Computed values

With DFT (PBEsol), we obtain for Be₃Co₄Rh₅ (space group P4/mmm, no. 123) a bulk modulus B_0 of 233 GPa. With DFT (r2SCAN), we obtain for a (10-3) slab of IrMoO₆ (space group P2₁/c, no. 14) a work function of 7.2 eV. Calculations on Ge₂₂Si₂₅Te₅₃ glass with r2SCAN+rVV10 (remark: a learned potential made the glass) yield a harmonic vibrational heat capacity per unit mass at 100 K of 0.185 kJ/(kg K), a harmonic vibrational heat capacity per unit mass at 150 K of 0.219 kJ/(kg K), a harmonic vibrational heat capacity per unit mass at 200 K of 0.238 kJ/(kg K), a harmonic vibrational heat capacity per unit mass at 250 K of 0.249 kJ/(kg K), a harmonic vibrational heat capacity per unit mass at 300 K of 0.256 kJ/(kg K) and a harmonic vibrational heat capacity per unit mass at 400 K of 0.264 kJ/(kg K). With RPA@r2SCAN, we obtain for HgAs2 (space group Fmmm) a formation energy per atom of 0.3 eV/atom. With r2SCAN+rVV10 with HSE06 band edges, we obtain for the Rb₂S(110) [Fm-3m]/Sr₃GaN₃(10-11) [P6₃/m] interface a valence band lineup (film measured from the substrate) of -1.15 eV and a conduction band lineup (film measured from the substrate) of 0.39 eV. With r2SCAN+rVV10 with dielectric-dependent hybrid r2SCAN band edges, we obtain for the MgGeAs₂(110) [I-42d]/AgAlSe₂(110) [I-42d] interface (remark: not checked against measurements) a valence band lineup (film measured from the substrate) of 0.92 eV and a conduction band lineup (film measured from the substrate) of -0.18 eV. With DFT (r2SCAN), we obtain for F₈OsRb (space group P4/nmm, no. 129) a net magnetic moment μ of 0.0 μB per atom. Calculations on AlBa₃O₉Sb₂ (space group P-3m1, no. 164) with DFT (r2SCAN) yield a fraction of daylight transmitted by a 10-nm-thick film of 84 %, a width of the hyperbolic region of 0.85 eV and an average interband dielectric loss factor ε″ over the 800–2500 nm band of 0.03. Calculations on ordered Sr₃Ga₀.₅Al₀.₅ (space group I4/mmm, no. 139) with DFT (r2SCAN) yield a number of 4s electrons per gallium atom in filled states of 1.8, a Ga 4s-band center vs. E_F (occupied states) of -5.70 eV, a number of 4p electrons per gallium atom in filled states of 3.0, a Ga 4p-band center vs. E_F (occupied states) of -1.11 eV, a number of 3p electrons per aluminum atom in filled states of 3.0 and an Al 3p-band center vs. E_F (occupied states) of -1.11 eV. Calculations on AgIn₆La (space group Cmmm, no. 65) with DFT (r2SCAN) yield a bulk resistivity times mean free path along the axis where the product is largest of 17.0 ×10⁻¹⁶ Ω m². With DFT (r2SCAN), we obtain for Ca₄InSb (space group P4/mmm, no. 123) a calculated E_gap of 0.0 eV. Calculations on holes in the valence band of Al₂BaTe₄ (space group Cccm, no. 66) with r2SCAN + spin-orbit coupling yield a maximum PF/τ at 300 K of 8.2 ×10¹⁰ W/(m K² s), a maximum PF/τ at 600 K of 21 ×10¹⁰ W/(m K² s) and a maximum PF/τ at 900 K of 30 ×10¹⁰ W/(m K² s). Calculations on AlAuY (space group Pnma, no. 62) with DFT (r2SCAN) yield a principal EFG component V_zz at the Y site of 2.96 ×10²¹ V/m², an electric field gradient asymmetry η at the yttrium nucleus of 0.49, a principal EFG component V_zz at the Al site of 1.84 ×10²¹ V/m², an electric field gradient asymmetry η at the aluminum nucleus of 0.13, an abs(C_Q) for Al of 6.54 MHz and a max. NQR freq. (Al) of 1.95 MHz. Calculations on CuMnNbS₄ (space group Imma, no. 74) with DFT (r2SCAN) yield an elastic stiffness C11 of 142 GPa, an elastic stiffness C12 of 56.9 GPa, an elastic stiffness C13 of 48.5 GPa, an elastic stiffness C22 of 134 GPa, an elastic stiffness C23 of 73.3 GPa and an elastic stiffness C33 of 103 GPa. With DFT (r2SCAN), we obtain for HfSiO4 (space group I41/amd) a mean on-site interatomic force constant (IFC) for Hf of 383 N/m, a mean on-site interatomic force constant (IFC) for Si of 750 N/m and a mean on-site interatomic force constant (IFC) for O of 326 N/m. With DFT (r2SCAN), we obtain for Ca₃N₆TaZr₂ (space group C2/m, no. 12) a DOS at E_F of 0.15 per eV per atom.